Q: What does DFT (r2SCAN) give for trigonal Ba<sub>12</sub>Zn<sub>7</sub>N<sub>6</sub> (P-3) (NM calculation)?
A: The formation energy from the elements is -0.49 eV/atom.

Task: estimate the DFT (r2SCAN) result for trigonal Zr<sub>2</sub>CoCuSn<sub>2</sub> (P3m1).
Answer: worst-axis resistivity scaling figure of merit ρ<sub>0</sub> × λ 436 ×10⁻¹⁶ Ω m²

Q: What does DFT (r2SCAN) give for rhombohedral HgGa<sub>4</sub>As<sub>4</sub>S (R3m)?
A: The largest longitudinal piezoelectric stress constant is 0.20 C m⁻², the maximum longitudinal piezoelectric strain coefficient is 1.8 pC/N, the largest shear component of the piezoelectric strain tensor is 2.9 pC/N, the magnitude of the hydrostatic piezoelectric strain constant is 1.6 pC/N, the largest longitudinal piezoelectric voltage constant is 13.0 mV m/N and the highest electromechanical coupling constant K² (thickness mode) is 0.2 %.

Q: What does hybrid DFT (HSE06) give for orthorhombic In<sub>2</sub>Al<sub>2</sub>NP<sub>3</sub> (Pmm2) ([010] axis strained by +3%, remaining dimensions unchanged)?
A: The lowest optical-branch frequency at the BZ center (negative for an imaginary mode) is 73.39 cm-1.

Q: What does DFT (r2SCAN) give for orthorhombic Sc<sub>2</sub>Pd<sub>2</sub>Ga (Immm)?
A: The Sc 3d partial density of states at the Fermi level per eV per Sc atom is 0.74, the Pd 4d partial density of states at the Fermi level per eV per Pd atom is 0.19, the Ga 4s partial density of states at the Fermi level per eV per Ga atom is 0.024 and the Ga 4p partial density of states at the Fermi level per eV per Ga atom is 0.70.

Q: What does r2SCAN+rVV10 give for amorphous Al36Ge30Zr19La15 oxide (remark: a learned potential made the glass; this method failed its lab check; its conductivities tend to be low)?
A: The harmonic Allen-Feldman heat conductivity at 300 K is 0.849 W/m·K and the thermal diffusivity α at 300 K is 0.369 mm²/s.

Task: estimate the DFT-PBEsol result for the (10-10) face of hexagonal Mg<sub>6</sub>AuBi<sub>2</sub> (P-62m) (slab thickness = 13.2 Å).
Answer: calculated E<sub>g</sub> 0.00 eV

Task: estimate the DFT (r2SCAN) result for tetragonal Hf<sub>2</sub>ZnIn (P4/mmm).
Answer: V/N 19.5 Å³/atom

Task: estimate the r2SCAN + spin-orbit coupling result for tetragonal Cu<sub>2</sub>CdO<sub>4</sub> (I4<sub>1</sub>/a) (remark: The undoped crystal's own electrons and holes change the coefficient by 10 μV/K or more up to 10¹⁹ per cm³ at 600 K and up to 10²⁰ at 900 K, and the second set's often at heavier doping and lower temperature too. Those values, of which some even have their sign reversed, hang on the gap, and on giving electrons and holes the same relaxation time. r2SCAN usually makes a gap too narrow. HSE06 gives these bands a gap of 1.76 eV).
Answer: number density of carriers of each sign without doping at 300 K 1.5e+15 per cm³, number density of carriers of each sign without doping at 600 K 1.5e+18 per cm³ and number density of carriers of each sign without doping at 900 K 2e+19 per cm³

Task: estimate the r2SCAN+rVV10 result for hexagonal Cs<sub>3</sub>Te<sub>2</sub>S (P-62m).
Answer: effective mass of electrons 0.31 m0

Q: What does hybrid DFT (HSE06) give for V<sub>Hf</sub>[0] (3-fold site) in monoclinic Hf<sub>2</sub>Ti<sub>6</sub>C<sub>5</sub> (Cm) (26-atom supercell)?
A: The N(E) within ~0.4 eV of E<sub>F</sub> is 0.392 states/eV per atom.

Task: estimate the r2SCAN+rVV10 result for the (010) face of orthorhombic CdZn<sub>4</sub>Te<sub>4</sub>Se (Imm2) (terminated by Zn over Te, Te, Zn and CdSe, from the bulk band edges).
Answer: E<sub>vac</sub> − E<sub>CBM</sub> 3.82 eV

Q: What does DFT (r2SCAN) give for N on P's site next to O on P's site in zinc-blende GaP (F-43m)?
A: The lowest obtained energy ΔE<sub>min</sub> at 5.45 Å defect spacing and charge +1, measured from the closest-pair configuration is 0.21 eV.

Q: What does DFT (r2SCAN) give for hexagonal SrErCd<sub>4</sub> (P6/mmm) (remark: 4f moments left out)?
A: The magnetic moment per atom is 0.00 μB/atom.

Q: What does DFT (r2SCAN) give for MoCu (Pmma)?
A: The N(E) within ~0.2 eV of E<sub>F</sub> is 0.684 states/eV per atom and the average electron speed at the Fermi level is 3.951 10⁵ m/s.

Task: estimate the DFT (r2SCAN) result for orthorhombic TiFeSb (Pnma).
Answer: lowest antisite pair formation energy 1.62 eV

Q: What does DFT (r2SCAN) give for YbMg (Pm-3m)?
A: The V/N is 28.7 Å³/atom.

Task: estimate the hybrid DFT (HSE06) result for monoclinic Sc<sub>6</sub>N<sub>3</sub>SO<sub>2</sub> (C2/m).
Answer: N(E) within ~0.4 eV of E<sub>F</sub> 0.236 states/eV per atom, arithmetic mean of the Voigt and Reuss shear moduli 124.2 GPa, Young's modulus (Voigt–Reuss–Hill average) 301.6 GPa, max. Γ phonon freq. (computed cell) 583.1 cm-1, enthalpy of mixing ΔH<sub>mix</sub> from the R-3m end members Sc<sub>2</sub>NO and Sc<sub>2</sub>NS 81.14 meV/atom and VRH Poisson's ratio 0.214

Task: estimate the r2SCAN+rVV10 shifted to the HSE06 gap result for ZrSe2Br2 (P-1).
Answer: calculated E<sub>onset</sub> − E<sub>g</sub> 0.09 eV, lowest photon energy with direct absorption coefficient α<sub>dir</sub> ≥ 10 μm⁻¹ 3.42 eV, absorption coefficient at 589 nm from direct transitions 0.74 per μm and theoretical maximum power conversion efficiency of a 0.5 μm thick solar cell from direct absorption 18.4 %

Task: estimate the DFT (r2SCAN) result for tetragonal Mn<sub>2</sub>FeCo<sub>2</sub>IrAl<sub>2</sub> (P-4m2).
Answer: magnetic moment per atom 0.88 μB/atom

Task: estimate the perturbation theory (r2SCAN) result for monoclinic RuP<sub>4</sub> (P2<sub>1</sub>/c) (temperature: 600, bands: hse06, carriers: holes, doping: 19).
Answer: high-frequency dielectric constant ε<sub>∞</sub> used in the AMSET calculation 15.6

Q: What does r2SCAN + spin-orbit coupling give for monoclinic C<sub>8</sub>H<sub>4</sub>Br<sub>2</sub>O<sub>2</sub> (C2/c)?
A: The VB spin splitting is 0.00 meV, the α (VB spin splitting) is 0.00 eV Å, the conduction-electron spin splitting is 0.00 meV and the spin-splitting coefficient α for conduction electrons is 0.00 eV Å.

Q: What does DFT (r2SCAN) give for tetragonal MnAuAsO (P4/nmm)?
A: The Mn 3d partial density of states at the Fermi level per eV per Mn atom is 0.24, the Au 5d partial density of states at the Fermi level per eV per Au atom is 0.27, the As 4s partial density of states at the Fermi level per eV per As atom is 0.019, the As 4p partial density of states at the Fermi level per eV per As atom is 0.85 and the O 2p partial density of states at the Fermi level per eV per O atom is 0.13.

Q: What does r2SCAN+rVV10 give for Pnma PtGe(001) on P31c Si3N4(10-10)?
A: The shortest nearest-neighbor distance across the interface is 1.82 Å and the interface dipole Δ is 0.133 eV.